{"formula": "HfNbPd", "sg": "P4/nmm", "case": "(100) surface plane, thickness t = 8.5 Å", "xc": "r²SCAN", "density of states within about 0.2 eV of the Fermi energy [states/eV per atom]": 0.772}
{"formula": "BaCu2Al", "sg": "R-3m", "case": "+2.25% uniaxial deformation along [0001], cell otherwise fixed", "xc": "r²SCAN", "density of states within about 0.2 eV of the Fermi energy [states/eV per atom]": 0.471, "mean Fermi velocity ⟨vF⟩ [10⁵ m/s]": 6.182, "strain energy [meV/atom]": 2.947, "uniaxial stress (tension positive) [GPa]": 1.870}
{"formula": "LaTiGe", "sg": "P4/nmm", "xc": "r²SCAN", "density of states within about 0.2 eV of the Fermi energy [states/eV per atom]": 0.822, "spin polarisation in the vicinity of the Fermi level [%]": -22.22, "maximum atom-resolved spin moment [μ_B]": 0.748}
{"formula": "Nb", "sg": "Cccm", "xc": "r2SCAN+SOC", "density of states within about 0.2 eV of the Fermi energy [states/eV per atom]": 1.010}
{"formula": "CaMgGe", "sg": "P6_3/mmc", "case": "cell parameters taken from CaZnGe", "xc": "DFT-LDA", "density of states within about 0.2 eV of the Fermi energy [states/eV per atom]": 0.103}
{"formula": "Mg2Pd4Sn3", "case": "(001) slab, film thickness ca. 9 Å, {0001} surface in the underlying hexagonal setting, Ga substitution at the outermost Sn positions", "xc": "HSE", "density of states within about 0.2 eV of the Fermi energy [states/eV per atom]": 0.367}
{"formula": "inverse perovskite La3InO", "xc": "WC", "density of states within about 0.2 eV of the Fermi energy [states/eV per atom]": 0.640}
{"formula": "hexagonal FeGe", "sg": "P6/mmm", "case": "+3% axial strain in the [0001] direction", "xc": "DFT-LDA", "density of states within about 0.2 eV of the Fermi energy [states/eV per atom]": 0.830, "spin polarisation in the vicinity of the Fermi level [%]": -51.38, "maximum atom-resolved spin moment [μ_B]": 1.433, "measured": "unstrained FeGe (hexagonal, P6/mmm): ordered moment = 1.67 μB (for Fe, 4.2 K)"}
{"formula": "V3CP", "sg": "Cmcm", "case": "under biaxial strain of +1% in the (001) plane, other dimensions fixed", "xc": "r²SCAN", "density of states within about 0.2 eV of the Fermi energy [states/eV per atom]": 0.706, "strain energy [meV/atom]": 3.330, "mean in-plane stress σ∥ (positive = tensile) [GPa]": 4.714}
{"formula": "SrPdZn4", "sg": "P-6m2", "xc": "HSE12s", "density of states within about 0.2 eV of the Fermi energy [states/eV per atom]": 0.458}
{"formula": "PuIn", "sg": "P4/mmm", "xc": "r²SCAN", "density of states within about 0.2 eV of the Fermi energy [states/eV per atom]": 1.814, "mean Fermi velocity ⟨vF⟩ [10⁵ m/s]": 2.220, "spin polarisation in the vicinity of the Fermi level [%]": 76.42, "maximum atom-resolved spin moment [μ_B]": 5.403}
{"formula": "Sn2C", "sg": "I-4m2", "xc": "r2SCAN+rVV10", "density of states within about 0.2 eV of the Fermi energy [states/eV per atom]": 0.329}
{"formula": "Ta2MoPd", "sg": "Fm-3m", "xc": "DFT-LDA", "density of states within about 0.2 eV of the Fermi energy [states/eV per atom]": 1.033, "mean Fermi velocity ⟨vF⟩ [10⁵ m/s]": 3.740, "arithmetic mean of the Voigt and Reuss shear moduli [GPa]": 67.21, "aggregate Young's modulus Y (VRH) [GPa]": 185.0, "C11 [GPa]": 296.5, "C12 [GPa]": 224.6}
{"formula": "AuMgBi", "sg": "P3m1", "xc": "GGA-PBEsol", "density of states within about 0.2 eV of the Fermi energy [states/eV per atom]": 0.383, "mean Fermi velocity ⟨vF⟩ [10⁵ m/s]": 8.437}
{"formula": "Fe7Ga", "sg": "I4/mmm", "xc": "r²SCAN", "density of states within about 0.2 eV of the Fermi energy [states/eV per atom]": 0.517, "spin polarisation in the vicinity of the Fermi level [%]": -39.23, "maximum atom-resolved spin moment [μ_B]": 2.715}
{"formula": "Hf3NiO", "sg": "Cmcm", "case": "cell parameters taken from Hf3NiN", "xc": "r²SCAN", "density of states within about 0.2 eV of the Fermi energy [states/eV per atom]": 0.628, "arithmetic mean of the Voigt and Reuss shear moduli [GPa]": 85.80, "aggregate Young's modulus Y (VRH) [GPa]": 221.4, "Poisson's ratio (Voigt–Reuss–Hill average)": 0.290, "polycrystalline longitudinal elastic wave velocity vl [km/s]": 4.709, "S-wave velocity of the polycrystalline material [km/s]": 2.559}
{"formula": "KReF6", "sg": "Fm-3m", "xc": "GGA-PBEsol", "remark": "doubtful: the average over energy may be far from the value at the Fermi level itself, and can even change the other way", "density of states within about 0.2 eV of the Fermi energy [states/eV per atom]": 1.017}
{"formula": "V5Al3", "sg": "I4/mmm", "case": "(100) surface, 7.3 Å film", "xc": "r²SCAN", "density of states within about 0.2 eV of the Fermi energy [states/eV per atom]": 0.815}
{"formula": "ZrPtNi4", "sg": "F-43m", "case": "at 2.5 GPa", "xc": "r2SCAN+SOC", "density of states within about 0.2 eV of the Fermi energy [states/eV per atom]": 0.925}
{"formula": "Pd5Cu4", "sg": "I4/mmm", "xc": "r²SCAN", "density of states within about 0.2 eV of the Fermi energy [states/eV per atom]": 0.692}
{"formula": "NiCoO2", "sg": "R-3m", "case": "cell parameters taken from PtCoO2", "xc": "r²SCAN", "density of states within about 0.2 eV of the Fermi energy [states/eV per atom]": 0.608, "mean Fermi velocity ⟨vF⟩ [10⁵ m/s]": 1.678, "spin polarisation in the vicinity of the Fermi level [%]": -58.11, "maximum atom-resolved spin moment [μ_B]": 1.066}
{"formula": "Fe3CoPdMn", "sg": "P3m1", "xc": "vdW-DF2", "density of states within about 0.2 eV of the Fermi energy [states/eV per atom]": 0.881, "spin polarisation in the vicinity of the Fermi level [%]": -58.83, "maximum atom-resolved spin moment [μ_B]": 3.320}
{"formula": "BaRuCoAs2", "sg": "I-4m2", "xc": "DFT-LDA", "density of states within about 0.2 eV of the Fermi energy [states/eV per atom]": 0.503}
{"formula": "Ti2VWN2", "sg": "P4mm", "case": "cell parameters taken from Ti2TaWN2", "xc": "DFT-LDA", "density of states within about 0.2 eV of the Fermi energy [states/eV per atom]": 0.728}
{"formula": "Au2CuIn", "sg": "I4/mmm", "case": "(100) surface plane, thickness t = 4.2 Å", "xc": "r²SCAN", "density of states within about 0.2 eV of the Fermi energy [states/eV per atom]": 0.395}
{"formula": "hexagonal Cr2N", "xc": "SCAN+rVV10", "density of states within about 0.2 eV of the Fermi energy [states/eV per atom]": 0.968}
{"formula": "MgCd3Se3Te", "sg": "Pmm2", "case": "+1% biaxial strain in the (001) plane", "xc": "GGA-PBEsol", "density of states within about 0.2 eV of the Fermi energy [states/eV per atom]": 0.226, "strain energy [meV/atom]": 1.422, "mean in-plane stress σ∥ (positive = tensile) [GPa]": 1.089}
{"formula": "LiPd5As", "sg": "P4/mmm", "xc": "r²SCAN", "remark": "doubtful", "density of states within about 0.2 eV of the Fermi energy [states/eV per atom]": 0.364}
{"formula": "B1 ScS", "xc": "r2SCAN-L", "density of states within about 0.2 eV of the Fermi energy [states/eV per atom]": 0.546, "mean Fermi velocity ⟨vF⟩ [10⁵ m/s]": 7.074}
{"formula": "Al5PtPd2", "sg": "I4/mmm", "xc": "HSE", "density of states within about 0.2 eV of the Fermi energy [states/eV per atom]": 0.166, "arithmetic mean of the Voigt and Reuss shear moduli [GPa]": 54.29, "aggregate Young's modulus Y (VRH) [GPa]": 145.1, "C11 [GPa]": 221.5, "C12 [GPa]": 114.8, "C13 [GPa]": 129.3}
{"formula": "LuMoN2", "sg": "R-3m", "xc": "WC", "density of states within about 0.2 eV of the Fermi energy [states/eV per atom]": 0.405, "mean Fermi velocity ⟨vF⟩ [10⁵ m/s]": 4.412}
{"formula": "LaSb", "sg": "P4/mmm", "xc": "GGA-PBEsol", "remark": "doubtful", "density of states within about 0.2 eV of the Fermi energy [states/eV per atom]": 0.472, "mean Fermi velocity ⟨vF⟩ [10⁵ m/s]": 3.848}